AgCuHgSnS4 [I-4]
functional: GGA-PBEsol
volume: 22.3 Å³/atom

K3ReO2(CN)4 [P-1]
functional: r²SCAN
bulk modulus: 21 GPa

double perovskite La2MgGeO6
functional: r²SCAN
electron density of states mass: 3.1 m_e
effective density of conduction states at 300 K: 1.4e+20 per cm³
distance to the next conduction band: 0.00 eV
hole mass: 1.9 m_e
hole density of states mass: 10 m_e
effective density of valence states at 300 K: 8.5e+20 per cm³

D8m pentatungsten trisilicide, under biaxial strain of +1.6% in the (110) plane
functional: r²SCAN
volume: 14.6 Å³/atom

MgCrTeO6 [P312]
functional: PBEsol+SOC
remark: doubtful
density of states within about 0.2 eV of the Fermi level: 0.705 states/eV per atom
largest spin moment on one atom: 0.001 μB

C18H12N6 [P-1]
functional: r2SCAN+rVV10
energy above hull: 233 meV/atom
cohesive energy: 5.37 eV/atom
density: 1.53 g/cm³

YCo4B4 (yttrium cobalt boride) [P4_2/nmc]
functional: r²SCAN
percent change of axes for 1 percent of volume (a): 0.34
percent change of axes for 1 percent of volume (c): 0.32

Sc2WRuC3 (scandium tungsten ruthenium carbide) [Cm]
functional: r²SCAN
formation energy: -0.47 eV/atom